Task: estimate the r2SCAN meta-GGA result for K$_2$P$_4$O$_{11}$ (space group C2).
Answer: theoretical density 2.42 g cm⁻³, energy relative to competing phases -11 meV atom⁻¹ and cohesive energy E$_c$ 5.06 eV/atom

Q: What does r2SCAN+U+rVV10 give for Mn(BF$_4$)F (space group Cmc2$_1$)?
A: The theoretical density is 2.84 g cm⁻³ and the energy relative to competing phases is 47 meV atom⁻¹.

Q: What does r2SCAN+rVV10 give for La2AlSi3 (space group Imm2)?
A: The theoretical density is 4.85 g cm⁻³, the energy relative to competing phases is 2 meV atom⁻¹, the cohesive energy E$_c$ is 5.18 eV/atom and the electronic DOS g(E$_F$) is 0.33 per eV per atom.

Task: estimate the r2SCAN+rVV10 result for HgZnGeTe4 (space group I-4).
Answer: theoretical density 6.46 g cm⁻³ and cohesive energy E$_c$ 2.56 eV/atom